First-principles data

ScMgFe4 (F-43m, cubic) / r2SCAN / bulk modulus K 105 GPa
KLi2AsS4 (I-42m, tetragonal) / PBEsol / bulk modulus K 29 GPa